We ran r²SCAN on CrB-type YGe ((001) in-plane biaxial strain of -1.6%) (remark: without LO-TO splitting) and found that its highest-frequency Γ mode without LO–TO splitting is 219 1/cm.